First-principles data

* rhombohedral Hf2Rh3Y2 (R-3m): MACE-MPA-0 (machine-learned potential) cell volume (hexagonal axes) 448.2 Å³, number of atoms in the cell 21
* trigonal AgF6HfRb (P312): hybrid DFT (HSE06) cell volume 187.2 Å³, number of formula units Z 1
* SrZnNiO3 (Pmmm): r2SCAN+U cell volume 142.9 Å³, number of atoms in the cell 12
* orthorhombic GeLa4S2 (Cmcm): r2SCAN+rVV10 cell volume 800.8 Å³, number of atoms in the cell 28, volume per atom 28.60 Å³